Simulation summary

strontium platinum tin oxide Sr16PtSn7O32 (space group P2/m, No. 10)
functional: r2SCANh
cell volume (Z = 1): 819.8 Å³

MnCu3Si8P12 (space group P1, No. 1)
functional: HSEsol
volume of the unit cell (Z = 1): 429.8 Å³

actinium thallium telluride AcTlTe2 (space group R-3m, No. 166)
functional: DFT-r2SCAN
volume of the unit cell (hexagonal axes): 489.5 Å³
number of formula units Z: 3

lithium aluminum oxide Li5AlO4 (space group P-4m2, No. 115)
functional: DFT-PBEsol
volume of the unit cell (20 atoms): 185.4 Å³

YRh2 intermetallic (space group Fd-3m, No. 227)
functional: DFT-PBE
cell volume V: 429.8 Å³
number of atoms in the cell: 24

zinc indium silicide Zn3InSi (space group P4/mmm, No. 123)
functional: DFT-r2SCAN
unit cell volume: 177.6 Å³
number of atoms in the cell: 10

gallium telluride GaTe (space group R3m, No. 160)
functional: DFT (LDA)
unit cell volume (hexagonal axes): 342.9 Å³
number of atoms in the cell: 12

AuNiPdSn intermetallic (space group P3m1, No. 156)
functional: revPBE
volume of the unit cell (4 atoms): 71.64 Å³

cubic LaCoO3 (space group Pm-3m, No. 221)
functional: DFT-PBEsol
conventional cell volume: 54.06 Å³
number of atoms in the cell: 5

lanthanum selenide La7Se8 (space group Fm-3m, No. 225)
functional: DFT-r2SCAN
cell volume V: 1811 Å³
number of formula units Z: 4

Y6Ni2Ag intermetallic (space group Immm, No. 71)
functional: DFT-r2SCAN
unit-cell volume: 896.4 Å³
number of formula units Z: 4
volume per atom: 24.90 Å³

ordered Sn0.5Si0.5O2 (space group F-43m, No. 216)
functional: DFT-HSE06
unit-cell volume (24 atoms): 530.3 Å³
volume per atom: 22.10 Å³

YLuAg4O8 (space group I-4)
functional: DFT-PBEsol
unit-cell volume (Z = 2): 340.8 Å³

Au3AgSn4 intermetallic (space group R3, No. 146)
functional: SevenNet-l3i5 (machine-learned potential)
volume of the conventional unit cell (hexagonal axes): 551.0 Å³
number of formula units Z: 3

calcium titanium oxide Ca2TiO4 (space group P21/c, No. 14)
functional: r2SCANh
cell volume: 376.3 Å³
number of formula units Z: 4

Ca3Ni7Al2 intermetallic (space group R-3m, No. 166)
functional: DFT-r2SCAN
cell volume V (hexagonal axes, Z = 3): 540.0 Å³

Zr3Co2IrGa3 intermetallic (space group P-62m, No. 189)
functional: DFT-r2SCAN
volume of the unit cell: 145.3 Å³
number of atoms in the cell: 9

aluminum lutetium oxide AlLuO3 (space group R-3c, No. 167)
functional: SevenNet-l3i5+D3(BJ) (machine-learned potential)
volume of the unit cell (hexagonal axes, 30 atoms): 375.5 Å³

In4As3Sb (space group Pc, No. 7)
functional: DFT-PBEsol
volume of the conventional unit cell: 476.6 Å³
number of formula units Z: 2

Au8SnSi (space group P-42m)
functional: DFT-PBEsol
unit cell volume (10 atoms): 191.0 Å³

Ti2Mo intermetallic (space group C2/m, No. 12)
functional: DFT-r2SCAN
conventional cell volume (Z = 2): 98.36 Å³

Ni8Sn intermetallic (space group I4/mmm, No. 139)
functional: DFT-HSE06
remark: doubtful: it relaxed to a cell whose proportions differ from the given one's by over 8%
conventional cell volume: 216.7 Å³
number of atoms in the cell: 18

CaCu5-type GdFe5 (space group P6/mmm)
functional: DFT-r2SCAN
unit cell volume: 90.78 Å³
number of formula units Z: 1

Ge7Se6Br2 (space group R3m)
functional: r2SCAN+rVV10
volume of the unit cell (hexagonal axes): 1190 Å³
number of formula units Z: 3

Mn3Fe3Sc4Cr2O18 (space group P31m, No. 157)
functional: r2SCAN+U
unit-cell volume (30 atoms): 325.5 Å³

Ge2C3 (space group R3m)
functional: r2SCAN+rVV10
unit cell volume (hexagonal axes): 334.4 Å³
number of atoms in the cell: 30

Li3Pd4Ge (space group I4/mmm)
functional: DFT-r2SCAN
conventional cell volume: 210.7 Å³
number of atoms in the cell: 16
volume per atom: 13.17 Å³

NaCdSbS3 (space group C2/c, No. 15)
functional: DFT-PBEsol
unit cell volume: 1077 Å³
number of atoms in the cell: 48

A15 Cr3Rh (space group Pm-3n, No. 223)
functional: DFT-r2SCAN
unit-cell volume (8 atoms): 96.49 Å³

cobalt palladium germanide CoPdGe2 (space group P21, No. 4)
functional: DFT-PBEsol
unit cell volume: 110.3 Å³
number of formula units Z: 2
volume per atom: 13.78 Å³

CrSCl (space group P3m1, No. 156)
functional: r2SCAN+rVV10
volume of the conventional unit cell (Z = 1): 58.99 Å³
volume per atom: 19.66 Å³

CsCl-type LuHg
functional: PET-MAD-S 1.6 (machine-learned potential)
volume of the unit cell: 47.40 Å³
number of formula units Z: 1